Simulation summary

formula, space group, case, method, Cu solution energy E_sol [eV], copper solution energy E_sol at saturation [eV], misfit volume of Cu [Å3], enthalpy of solution at saturation relative to that from the pure element [eV]
CrCoB8, "P21212, #18", isolated Cu impurity, r²SCAN, 1.73, 1.73, 6.8, 0.00